According to r2SCAN+U, at the ground state's structure, La3YO6 in R-3 has an estimated depth of Ce³⁺'s 5d level below the conduction band of -0.04 eV.
According to r2SCAN+U, at the ground state's structure, Gd3O(CO3)3(OH) in C2 (site: Gd6) has an estimated depth of Ce³⁺'s 5d level below the conduction band of 0.70 eV.